First-principles data

At the r2SCAN level, Sr2Pd3ZnAl4 (space group P-4m2) shows a mean atoms-in-molecules (AIM) basin volume for Sr of 18.5 Å3, a mean atoms-in-molecules (AIM) basin volume for Pd of 31.5 Å3, a mean atoms-in-molecules (AIM) basin volume for Zn of 22.2 Å3 and a mean atoms-in-molecules (AIM) basin volume for Al of 12.1 Å3.

According to r2SCAN+rVV10 shifted to the HSE06 gap, C20H16N4O16Yb2 (space group P-1) has a RI (long-wavelength limit) of 1.70, a high-frequency dielectric constant of 2.88, a refractive index at a wavelength of 589 nm of 1.73, a long-wavelength birefringence of 0.311, an optical birefringence at 589 nm of 0.343 and an Abbe no. of 29.

According to r2SCAN+rVV10, triclinic Cl8PbTcTl2 (space group P-1) has a convex hull distance ΔE_hull of 103 meV per atom, an energy of cohesion of 3.27 eV/atom, a density of 4.94 g/cm³ and a formation energy per atom including spin-orbit coupling of -1.135 eV/atom.

According to r2SCAN, tetragonal Co2InNb2Sb (space group I-42d) (remark: signs depend on the cell's orientation) has a second-order NLO tensor element d14 of -88.0 pm/V.